1. SrIr [Cmcm]: r2SCAN magnetic moment 0.00 μB/formula unit
2. magnesium cadmium sulfide (Mg$_3$CdS$_4$) [#215]: r2SCAN magnetic moment per formula unit 0.00 μB
3. OTeV [#59]: r2SCAN+rVV10 total magnetic moment 1.51 μB/formula unit
4. lithium yttrium silver telluride (LiY$_2$AgTe$_4$) [#81]: r2SCAN+rVV10 total magnetic moment per formula unit 0.00 Bohr magnetons
5. barium magnesium zinc phosphide (Ba$_2$Mg$_3$ZnP$_4$) [#164]: LAK total spin moment per formula unit 0.00 μB
6. thallium mercury cadmium telluride (Tl$_2$Hg$_2$CdTe$_4$) [#9]: PBEsol magnetic moment per formula unit 0.00 μB
7. PtCoPd [Imm2]: PBEsol (remark: another spin order may be lower) total spin moment per formula unit 2.65 μB
8. Cu2HgSiTe3S [Cm]: r2SCAN+rVV10 net magnetic moment 0.00 μB per formula unit
9. cesium protactinium fluoride (CsPaF$_6$) [#148]: r2SCAN+rVV10 magnetic moment 0.00 μB/formula unit
10. manganese iron indium oxide (MnFeIn$_2$O$_6$) [#187]: r2SCAN+U net magnetic moment 0.00 μB per formula unit
11. Co-Mg compound Co$_2$Mg$_3$ [#164]: rMS-RPBEl (remark: another spin order may be lower) net moment 2.88 μB/formula unit
12. strontium mercury titanium oxide (SrHgTi$_2$O$_6$) [#137]: r2SCAN net magnetic moment 0.00 μB/formula unit
13. Ni4Ag [R-3m]: WC (remark: another spin order may be lower) total magnetic moment 2.38 μB per formula unit
14. cesium vanadium iodide (CsVI$_3$) [#194]: SCAN+rVV10 (remark: not the ground state) net magnetic moment 3.0 μB per formula unit
15. cesium iron palladium fluoride (CsFePdF$_6$) [#74]: r2SCAN+rVV10 magnetic moment 3.00 μB/formula unit
16. V2PtS2Se4 [P3m1]: rVV10+SOC (remark: another spin order may be lower) total spin moment 2.15 μB per formula unit
17. Sc-In compound Sc$_7$In$_3$ [#71]: r2SCAN net moment per formula unit 3.81 μB
18. lanthanum cobalt chromium oxide (La$_2$CoCrO$_6$) [#2]: r2SCAN+U net magnetic moment 7.0 μB/formula unit
19. Ta-Cr compound TaCr$_2$ [#194]: r2SCAN+rVV10 magnetic moment per formula unit 0.00 μB
20. BCa$_3$N$_3$ [#123]: PBE magnetic moment per formula unit 0.00 μB
21. K2SbH [P31]: r2SCAN+rVV10 magnetic moment 0.00 μB/formula unit
22. LiOsF6 [P312]: r2SCAN (remark: another spin order may be lower) magnetic moment 3.00 μB/formula unit
23. UCu2Ba2S5 [No. 12]: r2SCAN total magnetization 2.0 μB per formula unit
24. Mn-Fe-Co compound Mn$_3$Fe$_2$Co$_3$ [#25]: PBEsol (remark: doubtful; another spin order may be lower) total magnetization 0.60 μB per formula unit
25. CuAlCr2Se6 [R3]: LAK (remark: another spin order may be lower) total spin moment per formula unit 4.48 μB
26. F$_3$MgOV [#20]: r2SCAN (remark: another spin order may be lower) total spin moment per formula unit 2.00 μB
27. Fe-Rh-Pt compound FeRhPt$_6$ [#123]: r2SCAN magnetic moment per formula unit 6.84 μB
28. Rb2MnSe2O6 [R-3m]: PBE+U total spin moment per formula unit 0.00 μB
29. sodium lanthanum bromide (Na$_3$LaBr$_6$) [#148]: r2SCAN+rVV10 net magnetic moment 0.00 μB/formula unit
30. PtCs5Cl3 [No. 189]: HSEsol magnetic moment 0.00 μB/formula unit
31. Co$_2$Ga$_2$Ir$_2$RuZn [#99]: PBEsol (remark: another spin order may be lower) magnetic moment 4.08 μB per formula unit
32. magnesium hafnium fluoride (MgHfF$_6$) [#148]: r2SCAN total spin moment per formula unit 0.00 μB